Computed values

CoGeIrSc (space group F4̄3m) | GGA-PBEsol | conventional cell volume (16 atoms): 224.5 Å³